DFT results

When carbon on the oxygen site in alpha-PbO2-type germanium dioxide (space group Pbcn) is calculated with r²SCAN with HSE06 band edges (remark: further charges may be stable), the number of unpaired electrons in the +4 charge state is 0.00, the number of unpaired electrons in the +2 charge state is 0.00, the number of unpaired electrons in the +1 charge state is 1, the number of unpaired electrons in the 0 charge state is 0.00 and the number of unpaired electrons in the -1 charge state is 1.